* Zr3Al2Si in Pnma: r2SCAN density 5.12 g/cc, energy above the lowest-energy combination of other phases 37 meV per atom, energy of cohesion 5.50 eV per atom, N(EF) 0.58 per eV per atom
* a-Si0.05As0.27Te0.122S0.558: a learned potential density 3.193 g/cc, total atomic number density 34.881 atoms/nm³, MCN 2.385